crystal & symmetry & system & functional & remark & result \\
\hline
Sr$_{4}$MnN$_{4}$ & No. 2 & - & r2SCAN meta-GGA & - & electron effective mass for density of states calculations 2.2 mₑ; conduction band effective density of states N$_{c}$ at 300 K 8.3e+19 cm^-3; energy offset of the next same-spin conduction band 0.28 eV; effective mass of holes 2.4 mₑ; valence-band density-of-states effective mass 3.0 mₑ; hole effective density of states (Nv) at 300 K 1.3e+20 cm^-3 \\
MgSb$_{6}$S$_{8}$I$_{4}$ & No. 2 & - & r2SCAN+rVV10 & - & ⟨q$_{Bader}$⟩(Mg) 1.70 e; ⟨q$_{Bader}$⟩(Sb) 1.22 e; ⟨q$_{Bader}$⟩(S) -0.92 e; ⟨q$_{Bader}$⟩(I) -0.43 e \\
lanthanum disilicate (001) (P2$_{1}$/c)/platinum(100) (Fm$\bar{3}$m) interface & - & - & r2SCAN+rVV10 & an idealized interface; this method failed its lab check & inverse interface capacitance (electronic response only) 3.0 m²/F; added EOT (electronic response only) 1.0 Å \\
CuAl0.5Fe0.5S2 & I-42d & random alloy & r2SCAN meta-GGA & - & average Al–S nearest-neighbor distance 2.26 Å; average Fe–S nearest-neighbor distance 2.27 Å \\